Formula  Space group  Functional  Result
Mg4Tl3Ag  Im-3m  GGA-PBEsol  unit cell volume (16 atoms) 350.2 Å³
tetragonal TaNbCo<sub>4</sub>Al<sub>2</sub>  P4/mmm  TPSS  unit cell volume 103.8 Å³; number of atoms in the cell 8
cubic Ta  Im-3m  SCAN  unit cell volume (2 atoms) 35.12 Å³
orthorhombic AlAsO<sub>4</sub>  Cmcm  GGA-PBEsol  unit cell volume 255.1 Å³; number of atoms in the cell 24